DFT results

1. GePdPtSi (Pm, No. 6): DFT-PBEsol cell volume (Z = 2) 123.2 Å³